r2SCAN with HSE06 band edges predicts that a F vacancy in Nd4Na5Si4O16F (I-4, No. 82) (growth conditions giving the lowest defect formation energy) (remark: further charges may be stable) has a charge-state +1 formation energy (E_F at the VB maximum) of -4.20 eV, a charge-state 0 formation energy (E_F at the VB maximum) of 0.74 eV and a charge-state -1 formation energy (E_F at the VB maximum) of 6.48 eV.

r²SCAN predicts that La2CuZn4Ga3 (P-4m2) has an average atomic basin volume of lanthanum from Bader analysis of 22.7 Å³, an average atomic basin volume of copper from Bader analysis of 17.1 Å³, an average atomic basin volume of zinc from Bader analysis of 17.3 Å³ and an average atomic basin volume of gallium from Bader analysis of 19.9 Å³.

r²SCAN gives Pt3YLa2Ge4 (P-4m2, No. 115) a CIELAB lightness L* of 74, an a* of 3, a CIELAB b* (+ yellow, − blue) of 1 and a C* (CIELAB color) of 3.

r2SCAN + SOC gives CaCuScTe3 (Cmcm) a spin splitting of the valence band of 0.00 meV, a linear spin-splitting coefficient for holes of 0.00 eV Å, a CB spin splitting of 0.00 meV and a CB spin-splitting coefficient α of 0.00 eV Å.

r2SCAN+rVV10 gives VKH2Cl8 (P-1, No. 2) a m_h* (DOS) of 5.1 m_e, a N_v at 300 K of 2.9e+20 per cm³ and an energy separation between the two highest valence bands of 0.06 eV.

r2SCAN+rVV10 predicts that K6Cl5F (C2/m, No. 12) has an energy separation between the two highest valence bands of 0.00 eV.

r²SCAN predicts that K2Sr2NpO6 (C2/m) has a μ_0M_s of 0.056 T.

r²SCAN predicts that Co3FeTi2 (R-3m, No. 166) has an avg. Bader charge (Ti) of 1.31 e, an avg. Bader charge (Fe) of -0.40 e and an avg. Bader charge (Co) of -0.74 e.